MoTa₄V (I4/mmm, No. 139) / DFT-PBEsol / volume of the conventional unit cell 395.7 Å³ / number of formula units Z 4
Ag₄AlGa₃O₈ (P-3m1, No. 164) / MACE-MPA-0 (machine-learned potential) / conventional cell volume (16 atoms) 196.4 Å³
GaTe₃Y (Cmc2₁, No. 36) / BEEF-vdW / conventional cell volume (Z = 4) 737.5 Å³ / volume per atom 36.88 Å³
ordered Mg₀.₅Zn₀.₅O (R-3m, No. 166) / DFT (LDA) / unit cell volume (hexagonal axes, 12 atoms) 109.8 Å³
FH₂In (P4/mmm, No. 123) / DFT-PBEsol / cell volume V 60.50 Å³ / number of atoms in the cell 4
Ag₂LaPdY₂ (P4/mmm, No. 123) / DFT-PBEsol / unit cell volume 139.1 Å³ / number of formula units Z 1
InPd₂Zn₃ (P6/mmm, No. 191) / DFT-r2SCAN / volume of the unit cell 96.84 Å³ / number of atoms in the cell 6
Ge₂O₄Sn (Pbam, No. 55) / DFT-r2SCAN / volume of the unit cell 387.0 Å³ / number of atoms in the cell 28
ClF₂Fe (I4₁/amd, No. 141) / r2SCAN+U / unit cell volume (Z = 8) 634.6 Å³
Na₅O₄Y (Pbca, No. 61) / DFT-r2SCAN / unit cell volume (80 atoms) 1259 Å³
spinel CdCr2O4 (Fd-3m) / rev-vdW-DF2 / volume of the conventional unit cell 640.1 Å³ / number of atoms in the cell 56
monoclinic Cr₃Te₄ / PET-OMat-S (machine-learned potential) / cell volume V (14 atoms) 348.3 Å³
F₆GePb (R-3, No. 148) / PBE0 / cell volume (hexagonal axes) 416.6 Å³ / number of formula units Z 3 / volume per atom 17.36 Å³
Ag₃Li (P6₃/mmc, No. 194) / PET-OMat-S (machine-learned potential) / unit-cell volume (Z = 2) 136.8 Å³ / volume per atom 17.09 Å³
CoFe₂ (I4/mmm, No. 139) / DFT-r2SCAN / unit cell volume 69.08 Å³ / number of formula units Z 2
half-Heusler NiSnZr / DFT-r2SCAN / volume of the unit cell (12 atoms) 228.6 Å³
GaN₃Sc₂ (P3m1, No. 156) / RPBE / unit cell volume 84.63 Å³ / number of atoms in the cell 6
ClF₃KSb (Pbca, No. 61) / DFT-r2SCAN / cell volume 950.4 Å³ / number of atoms in the cell 48
AsCaGeRu₂ (I4mm, No. 107) / optB86b-vdW / unit-cell volume 180.7 Å³ / number of formula units Z 2
CoRu (R-3m, No. 166) / DFT-PBEsol (remark: not the ground state) / unit cell volume (hexagonal axes, 6 atoms) 71.42 Å³
F₂RuS (P2₁/c, No. 14) / r2SCAN+rVV10 / volume of the unit cell (16 atoms) 228.0 Å³ / volume per atom 14.25 Å³
BCa₂P₂Ru₂ (C2/m, No. 12) / DFT-r2SCAN / conventional cell volume (14 atoms) 248.6 Å³
CaSSeY (R3m, No. 160) / MACE-MPA-0 (machine-learned potential) / cell volume (hexagonal axes) 282.1 Å³ / number of formula units Z 3
Sr5CaSnGeO2 (Amm2) / SevenNet-0 (machine-learned potential) / cell volume 525.4 Å³ / number of atoms in the cell 20
F₂₃Mn₁₂ (Pmm2, No. 25) / r2SCAN+U+rVV10 / unit cell volume (35 atoms) 463.4 Å³
Hf₃Si (Pm-3m, No. 221) / PET-OMAD-S (machine-learned potential) / unit-cell volume 75.04 Å³ / number of atoms in the cell 4
MgO₄Sn₃ (Amm2, No. 38) / rVV10 / cell volume (Z = 2) 295.8 Å³ / volume per atom 18.49 Å³
Ga₃InS₄ (P3m1, No. 156) / PBE+D3(BJ) / unit-cell volume 363.1 Å³ / number of formula units Z 2
AlCdF₆Li (P6₃22, No. 182) / r2SCAN+rVV10 / unit cell volume 201.2 Å³ / number of atoms in the cell 18 / volume per atom 11.18 Å³
Pt3Te3SeS2 (R3) / DFT-PBEsol / unit cell volume (hexagonal axes) 562.3 Å³ / number of atoms in the cell 27
C₄NbTaTi₂ (Pmm2, No. 25) / DFT-r2SCAN / unit-cell volume (8 atoms) 85.45 Å³
Ni₂Sc₃Si₃ (Cmcm, No. 63) / DFT-r2SCAN / unit cell volume (32 atoms) 499.5 Å³